First-principles data

CoLa₃Sb (#221); r2SCAN+rVV10; La 5d PDOS at EF (states/eV/La atom) 0.71; La 4f PDOS at EF (states/eV/La atom) 0.087; Co 3d PDOS at EF (states/eV/Co atom) 0.26; Sb 5s PDOS at EF (states/eV/Sb atom) 0.008; Sb 5p PDOS at EF (states/eV/Sb atom) 0.083
MnNi2Pt (I-4m2); r²SCAN; Mn 3d PDOS at EF (states/eV/Mn atom) 0.52; Ni 3d PDOS at EF (states/eV/Ni atom) 1.36; Pt 5d PDOS at EF (states/eV/Pt atom) 0.73
ZnSrAs₂ (#139); r²SCAN; Sr 4d PDOS at EF (states/eV/Sr atom) 0.22; Zn 3d PDOS at EF (states/eV/Zn atom) 0.001; As 4s PDOS at EF (states/eV/As atom) 0.009; As 4p PDOS at EF (states/eV/As atom) 0.23
GaAg₅Mg₂ (#55); r²SCAN; Ag 4d PDOS at EF (states/eV/Ag atom) 0.040; Ga 4s PDOS at EF (states/eV/Ga atom) 0.10; Ga 4p PDOS at EF (states/eV/Ga atom) 0.54
Y3Mg3PtZn2 (P-62m); r²SCAN; Y 4d PDOS at EF (states/eV/Y atom) 1.97; Pt 5d PDOS at EF (states/eV/Pt atom) 0.25; Zn 3d PDOS at EF (states/eV/Zn atom) 0.018
SnIrRhHf (#216); r²SCAN; Hf 5d PDOS at EF (states/eV/Hf atom) 0.23; Rh 4d PDOS at EF (states/eV/Rh atom) 0.59; Ir 5d PDOS at EF (states/eV/Ir atom) 0.51; Sn 5s PDOS at EF (states/eV/Sn atom) 0.042; Sn 5p PDOS at EF (states/eV/Sn atom) 0.22
Cu₂Nb₃Ti₂ (#12); r²SCAN; Ti 3d PDOS at EF (states/eV/Ti atom) 1.22; Nb 4d PDOS at EF (states/eV/Nb atom) 0.89; Cu 3d PDOS at EF (states/eV/Cu atom) 0.15
V5Mo4Cr (P4/mmm); r²SCAN; V 3d PDOS at EF (states/eV/V atom) 0.71; Mo 4d PDOS at EF (states/eV/Mo atom) 0.47; Cr 3d PDOS at EF (states/eV/Cr atom) 0.68